Calculated properties

H-lanthanum borate; derived from the RPA on formation and cohesion (on r2SCAN's orbitals); E_form(RPA) normalised by the number of O atoms -5.51 eV